Calculated properties

When Ir$_3$Co$_4$ (space group R3m, rhombohedral) is calculated with r²SCAN (remark: another spin order may be lower), the magnetic moment per formula unit is 8.18 μB.
When BiAlO$_3$ (space group Pca2$_1$, orthorhombic) is calculated with r²SCAN, the magnetic moment per formula unit is 0.00 μB.
When Sr4Zr4O11 (space group P1) is calculated with r²SCAN, the magnetic moment per formula unit is 0.00 μB.
When Rh$_{11}$PdNi$_2$B$_6$ (space group Cm, monoclinic) is calculated with GGA-PBE, the magnetic moment per formula unit is 0.00 μB.